DFT results

Compound  Symmetry  Theory  Result
CsRbPdC2  #156  HSE  cell volume V 142.1 Å³; number of atoms in the cell 5
Zn4GeSe5  #79  HSEsol  cell volume V 400.9 Å³; number of formula units Z 2
SrGaSiH  #156  r²SCAN  cell volume V (4 atoms) 75.64 Å³
FeTa3N6  #206  r²SCAN  cell volume V (Z = 8) 909.6 Å³
YZrIr2Al  #119  BEEF-vdW  cell volume V 202.0 Å³; number of formula units Z 2
chalcopyrite cadmium silicon arsenide  -  optB86b-vdW  cell volume V (Z = 4) 385.8 Å³
chromium  #229  LDA  cell volume V (2 atoms) 21.79 Å³; volume per atom 10.89 Å³
B3 titanium carbide  -  SevenNet-l3i5 (machine-learned potential)  cell volume V 105.9 Å³; number of formula units Z 4; volume per atom 13.24 Å³
Ca3Ga2Ge2  Immm  GGA-PBEsol  cell volume V 327.7 Å³; number of formula units Z 2; volume per atom 23.41 Å³
Rb2MnS2  #72  GGA-PBE  cell volume V 592.6 Å³; number of formula units Z 4; volume per atom 29.63 Å³
LiBa3SrB3N6  #166  PET-OMAD-S (machine-learned potential)  cell volume V (hexagonal axes) 680.4 Å³; number of atoms in the cell 42
Bi8Se7  #164  r²SCAN+rVV10  cell volume V 1365 Å³; number of formula units Z 3
Ta3Ge5Si  #5  PET-OMat-S (machine-learned potential)  cell volume V 291.0 Å³; number of atoms in the cell 18
GeSi5C6  #156  GGA-PBEsol  cell volume V (12 atoms) 128.0 Å³; volume per atom 10.67 Å³
KRbLaAsSe4  #10  GGA-PBEsol  cell volume V (Z = 1) 237.4 Å³
NiMnAl2O6  R3  HSE  cell volume V (hexagonal axes) 267.0 Å³; number of formula units Z 3; volume per atom 8.900 Å³
AgZnAlF6  P-31c  r²SCAN  cell volume V 236.2 Å³; number of atoms in the cell 18
barium calcium tungstate  #12  PET-OMat-S (machine-learned potential)  cell volume V 309.1 Å³; number of atoms in the cell 20
Y6BiO12  #148  r²SCAN  cell volume V (hexagonal axes, 57 atoms) 794.0 Å³
Gd2CrO6  #121  r²SCAN  cell volume V 252.7 Å³; number of formula units Z 2
Cd4ZnO5  #160  r²SCAN  cell volume V (hexagonal axes) 460.2 Å³; number of formula units Z 3; volume per atom 15.34 Å³
Mn6ZnGaN2  Fm-3m  PET-OMat-S (machine-learned potential)  cell volume V (Z = 4) 434.6 Å³
SrCo2Ge2  Fmmm  r²SCAN  cell volume V (20 atoms) 349.2 Å³; volume per atom 17.46 Å³
Cs2BiSb  P212121  r²SCAN  cell volume V (16 atoms) 801.3 Å³; volume per atom 50.08 Å³